* monoclinic Rh2AlNa2O6 (C2/m): r²SCAN theoretical band-gap energy 0.8 eV
* monoclinic WBr2Cl2 (C2/m): r2SCAN+U+rVV10 EFG V_zz (Cl) 10.3 ×10²¹ V/m², chlorine electric field gradient (EFG) asymmetry parameter 0.99, abs(C_Q) for Cl 20.3 MHz, highest Cl NQR frequency 11.7 MHz
* 4H-SiC (P63mc), O on C's site next to S on C's site: r²SCAN metastable (+2/+3) CTL above the VBM 0.18 eV
* monoclinic Ca3SiO4Cl2 (P21/c): r²SCAN electron effective mass for density of states calculations 0.55 m_0, effective DOS N_c (T = 300 K) 1e+19 cm^-3, splitting between the lowest and second-lowest conduction bands 0.27 eV, effective mass (holes) 5.5 m_0, m_dh* 6.8 m_0, VB effective density of states at 300 K 4.5e+20 cm^-3
* C18H26N6O10 (P-1): r2SCAN+rVV10 E_f -0.4 eV per atom
* triclinic AlSrSi5O2N7 (P1): HSE06 high-frequency dielectric constant ε_∞ 3.52, refractive index 1.88, optical birefringence 0.041, normal-incidence reflectance below the band gap 0.093, α_el 21.3 Å³ per formula unit
* tetragonal PtCoCa2N (P4/mmm): r²SCAN magnetic moment 0.0 μB per atom
* orthorhombic beryllium silicon nitride (Pna21), Li_Be center: r2SCAN with HSE06 band edges (remark: further charges may be stable) acceptor ionization energy (-1/0) 1.26 eV, (-1/0) CTL below the CBM 5.24 eV